Formula & Symmetry & Method & Remark & Result \\
\hline
KCa$_2$Ta$_3$O$_{10}$ & P2$_1$/c & DFT-r2SCAN & - & conventional cell volume (32 atoms) 440.6 Å³ \\
Pt$_{12}$Ga$_3$Si & P4/mmm & DFT-r2SCAN & - & cell volume V 237.3 Å³; number of formula units Z 1 \\
BiCuSe$_2$ & Fd-3m & r²SCAN+rVV10 & - & unit cell volume (Z = 16) 1410 Å³ \\
HfZrAg & I4mm & MACE-MPA-0 (machine-learned potential) & - & unit cell volume (6 atoms) 126.4 Å³ \\
rock-salt lanthanum antimonide & - & PET-MAD-S 1.6 (machine-learned potential) & - & unit cell volume 280.8 Å³; number of formula units Z 4 \\
Ba$_2$PbO$_3$ & Immm & r²SCAN+rVV10 & - & conventional cell volume (Z = 2) 236.9 Å³ \\
Hf$_5$TaC$_4$ & P-3m1 & MACE-MPA-0 (machine-learned potential) & - & cell volume (Z = 1) 148.1 Å³; volume per atom 14.81 Å³ \\
WTa$_3$O$_8$ & Cmmm & MACE-MPA-0 (machine-learned potential) & doubtful: it relaxed to a cell whose proportions differ from the given one's by over 8% & unit cell volume 293.9 Å³; number of atoms in the cell 24 \\
TiCuAl$_4$ & P4/nmm & DFT-PBE & - & unit-cell volume 219.4 Å³; number of formula units Z 2 \\
strontium & Im-3m & DFT-PBEsol & - & unit cell volume (2 atoms) 102.3 Å³ \\
Ti$_2$GaSnGe$_2$ & P1 & DFT-r2SCAN & - & cell volume (12 atoms) 206.7 Å³ \\
Ir$_3$PtB$_8$ & Fmm2 & PET-OMAD-S (machine-learned potential) & - & volume of the unit cell 454.0 Å³; number of formula units Z 4 \\
LiV3O8 & P21/m & B3LYP & - & volume of the unit cell (Z = 2) 281.0 Å³ \\
Ba$_3$MgTe$_4$ & Pm-3m & DFT-r2SCAN & - & volume of the conventional unit cell 325.5 Å³; number of formula units Z 1 \\
BaSnO$_2$Se & P4/mmm & PBE+D3(BJ) & - & cell volume V (Z = 1) 97.90 Å³ \\
Cd$_{12}$Ge$_{17}$B$_8$O$_{58}$ & P-4 & BEEF-vdW & - & unit cell volume 1107 Å³; number of atoms in the cell 95 \\
LuScSe$_2$ & R3m & HISS & - & volume of the conventional unit cell (hexagonal axes, Z = 3) 254.9 Å³ \\
barium nickel niobate & P-3m1 & DFT-r2SCAN & - & cell volume (15 atoms) 203.2 Å³; volume per atom 13.55 Å³ \\
kesterite-type CZTSe & - & PBE0-1/3 & - & volume of the unit cell (16 atoms) 372.0 Å³ \\
IrGe$_2$ & Pnnm & DFT (LDA) & - & unit-cell volume (Z = 2) 100.9 Å³; volume per atom 16.81 Å³ \\
MgPtIn & Pnma & r²SCAN+rVV10 & - & conventional cell volume (12 atoms) 222.5 Å³ \\
CaCd3 & Pm-3m & PET-OMat-S (machine-learned potential) & - & volume of the conventional unit cell 102.9 Å³; number of atoms in the cell 4; volume per atom 25.73 Å³ \\
Be$_2$Cd$_2$SnPb$_3$As$_8$ & C2 & PET-OMAD-S (machine-learned potential) & - & unit cell volume 821.0 Å³; number of formula units Z 2; volume per atom 25.66 Å³ \\
Mn$_2$Fe$_7$ & P-31m & TM & not the ground state; doubtful: the cells may be in different spin or electronic states, so their differences needn't come from the stated change & unit cell volume 90.62 Å³; number of atoms in the cell 9 \\
Mg$_4$Cu$_3$Ge & C2/m & DFT-r2SCAN & - & volume of the unit cell (16 atoms) 255.2 Å³ \\
ordered In$_{0.5}$Ga$_{0.5}$Se & P6$_3$mc & PET-OMAD-S+D3(BJ) (machine-learned potential) & - & volume of the conventional unit cell 201.0 Å³; number of atoms in the cell 8 \\
Sn3Pb2Si3 & P3m1 & MS-B86bl & - & cell volume V 246.8 Å³; number of atoms in the cell 8 \\
Mn2O3(OH) & Pmc21 & r²SCAN+U & - & unit cell volume 130.3 Å³; number of formula units Z 2 \\
hcp lutetium & - & DFT-r2SCAN & - & unit cell volume (2 atoms) 58.34 Å³; volume per atom 29.17 Å³ \\
Zn$_5$Sn & R32 & DFT-PBE & - & unit-cell volume (hexagonal axes, Z = 3) 335.8 Å³; volume per atom 18.66 Å³ \\
BeInAlTe$_4$ & I-4 & HSEsol & - & volume of the unit cell 413.4 Å³; number of atoms in the cell 14 \\
CoRuGeSi & Pmn2$_1$ & DFT-r2SCAN & doubtful & cell volume 106.7 Å³; number of atoms in the cell 8 \\